When amorphous Ta54Si10Te36 oxide is calculated with r2SCAN with HSE06's shift (remark: a learned potential made the glass), the calculated optical gap E_opt from Tauc extrapolation is 4.11 eV and the optical constant n at 633 nm is 2.061.

When NaVO(AsO4) (P21/c) is calculated with r2SCAN+U, the electron effective mass for density of states calculations is 10 m_e, the Nc at 300 K is 8.2e+20 cm^-3, the energy separation to the next conduction band of the same spin is 0.02 eV, the effective mass of holes is 9.2 m_e, the density-of-states mass md* for holes is 10 m_e and the effective density of states in the valence band at 300 K is 8.4e+20 cm^-3.

We ran r2SCAN meta-GGA on TaNb6W (Amm2) and found that its V/N is 17.7 Å^3/atom.

When the (011) surface of LaAuGa (Imm2) (ending in LaGa over Au) is calculated with r2SCAN meta-GGA, the work function is 2.97 eV.

We ran r2SCAN meta-GGA on Ag2RuF6 (P42/mnm) and found that its average Ag Bader charge is 0.85 e, its average Ru Bader charge is 2.18 e and its average F Bader charge is -0.65 e.

When ZnBeSe2 (Cm) is calculated with r2SCAN + spin-orbit coupling, the valence-band spin-orbit splitting ΔSO is 0.39 eV, the VB spin splitting is 0.00 meV, the linear-in-k valence-band spin-splitting parameter is 0.06 eV Å and the conduction-electron spin splitting is 0.00 meV.

We ran r2SCAN meta-GGA on RbTaTeO6 (P-31c) and found that its absolute value of the nuclear quadrupole coupling constant of tantalum is 913 MHz, its highest ν_NQR(Ta) is 196 MHz, its Vzz at the Te nucleus is -0.079 ×10²¹ V/m², its Te quadrupolar asymmetry parameter ηQ is 0.00, its Vzz at the O nucleus is 9.33 ×10²¹ V/m² and its O quadrupolar asymmetry parameter ηQ is 0.15.

When Te substituting for Br (site 2 of 5) in CsHf2Br9 (P2/c) (1 in 36) is calculated with r2SCAN meta-GGA, the ΔE_sub is 2.70 eV.

When NiMnSc2O6 (R3) is calculated with r2SCAN+U, the bulk elastic modulus is 185 GPa.

We ran r2SCAN meta-GGA on Hf5Co4Pt (P4/mmm) and found that its intraband plasma frequency is 3.56 eV, its rms band velocity at the Fermi level is 3.69 ×10⁵ m/s, its λ × ρ0 is 16.4 ×10⁻¹⁶ Ω m², its minimum plasma frequency is 1.18 eV, its ωp,max is 4.28 eV and its resistivity × MFP along the best axis is 11.5 ×10⁻¹⁶ Ω m².

We ran r2SCAN meta-GGA on Pd5In2Sb (I4/mmm) and found that its Vzz at the In nucleus is -0.43 ×10²¹ V/m², its In quadrupolar asymmetry parameter ηQ is 0.00, its absolute value of the nuclear quadrupole coupling constant of indium is 8.00 MHz, its highest ν_NQR(In) is 1.33 MHz, its Vzz at the Sb nucleus is 5.71 ×10²¹ V/m² and its Sb quadrupolar asymmetry parameter ηQ is 0.00.

When L12 CrPt3 (Pm-3m) (-1.5% (110) biaxial strain) is calculated with r2SCAN meta-GGA, the mean density of states in a window of roughly ±0.2 eV centred on EF is 1.114 states/eV per atom, the Fermi velocity averaged over the Fermi surface is 3.516 10⁵ m/s, the near-EF spin polarization is 51.16 % and the maximum site-projected spin moment is 2.896 μ_B. Experimentally, unstrained CrPt3 (Pm-3m) has an ordered moment of 2.22 μB (for Cr, 300 K, ordered alloy).

When AlAu3 (Pm-3m) is calculated with HISS, the lowest optical phonon frequency at Γ (imaginary shown as negative) is 49.83 cm-1.

When ordered CdTe0.25Se0.75 (Pmm2) is calculated with r2SCAN + spin-orbit coupling (remark: The undoped crystal's own electrons and holes change the coefficient by 10 μV/K or more up to 10¹⁸ per cm³ at 900 K, and the second set's often at heavier doping and lower temperature too. Those values hang on the gap, and on giving electrons and holes the same relaxation time. r2SCAN usually makes a gap too narrow. HSE06 gives these bands a gap of 1.16 eV), the intrinsic σ/τ along the a axis at 600 K is 0.0024 ×10¹⁸ per Ω m s, the intrinsic σ/τ along the a axis at 900 K is 0.051 ×10¹⁸ per Ω m s, the relaxation-time-normalized electrical conductivity of the undoped crystal parallel to the b axis at 600 K is 0.0018 ×10¹⁸ per Ω m s, the relaxation-time-normalized electrical conductivity of the undoped crystal parallel to the b axis at 900 K is 0.040 ×10¹⁸ per Ω m s, the σc/τ (undoped, 600 K) is 0.0019 ×10¹⁸ per Ω m s and the σc/τ (undoped, 900 K) is 0.042 ×10¹⁸ per Ω m s.

We ran r2SCAN meta-GGA on the 119Sn Mössbauer spectrum of PdPtAuSn (I-4m2) and found that its isomeric shift of Sn referred to CaSnO3 or SnO2 is 1.43 mm/s, its Sn quadrupole splitting is 0.49 mm/s, its Vzz at the Sn nucleus is -5.93 ×10²¹ V/m² and its Sn quadrupolar asymmetry parameter ηQ is 0.00.

We ran r2SCAN meta-GGA on PrCu4Al8 (I4/mmm) and found that its ρλ along the worst axis is 19.2 ×10⁻¹⁶ Ω m².